We ran rev-vdW-DF2 on ordered RuSi₀.₅Ge₀.₅ [No. 225] (remark: doubtful: it includes the strain energy of another functional's geometry) and found that its ΔE relative to the P-3m1 configuration is 12.88 meV atom⁻¹.